First-principles data

Q: What does r2SCAN give for orthorhombic Y2Ni3Zn in #69?
A: The unit-cell volume is 850.1 Å³ and the number of atoms in the cell is 48.

Task: estimate the WC result for cubic W3Zn in #223.
Answer: unit cell volume (8 atoms) 120.7 Å³

Q: What does LDA give for Pb2AlTaO6 in Fm-3m?
A: The cell volume V (Z = 4) is 466.7 Å³ and the volume per atom is 11.67 Å³.

Task: estimate the HSE06 result for orthorhombic Pt2SeS in #69.
Answer: volume of the conventional unit cell 643.3 Å³ and number of formula units Z 8

Q: What does vdW-DF3-opt2 give for beta-K2SO4-type Tl2SeO4?
A: The volume of the conventional unit cell is 521.6 Å³ and the number of atoms in the cell is 28.

Task: estimate the r2SCAN result for tetragonal Cd6SeTe5 in #115.
Answer: unit cell volume 409.5 Å³, number of atoms in the cell 12 and volume per atom 34.12 Å³

Task: estimate the r2SCAN+D3(BJ) result for monoclinic VPtSe3Te in #8.
Answer: unit cell volume 265.9 Å³, number of atoms in the cell 12 and volume per atom 22.15 Å³

Task: estimate the PBEsol result for rhombohedral In3Al2N2Sb3 in #160.
Answer: unit cell volume (hexagonal axes, 30 atoms) 717.1 Å³

Task: estimate the r2SCAN+SOC result for tetragonal TaPd6Sb in #123.
Answer: volume of the unit cell 126.1 Å³ and number of formula units Z 1

Q: What does LDA give for BAl3P2As2 in Cmm2?
A: The unit-cell volume is 299.9 Å³ and the number of formula units Z is 2.

Q: What does PET-OMat-S (machine-learned potential) give for monoclinic HfTi4C5 in #12?
A: The unit cell volume is 214.3 Å³, the number of formula units Z is 2 and the volume per atom is 10.71 Å³.

Q: What does MACE-MPA-0 (machine-learned potential) give for SrLu2O4 in Fd-3m?
A: The unit-cell volume (Z = 8) is 889.3 Å³.

Q: What does PET-OMat-S (machine-learned potential) give for tetragonal Pd2AuIn in #123?
A: The unit cell volume (Z = 1) is 68.43 Å³.

Q: What does PET-OMat-S (machine-learned potential) give for orthorhombic LaPdIn2Si in #44?
A: The unit cell volume is 225.7 Å³ and the number of atoms in the cell is 10.

Q: What does r2SCAN+rVV10 give for hexagonal Ti4In2C3 in #194?
A: The volume of the conventional unit cell (18 atoms) is 248.6 Å³.

Q: What does PBE+D3(BJ) give for hexagonal CuGaSeTe in #187?
A: The unit cell volume (8 atoms) is 196.1 Å³.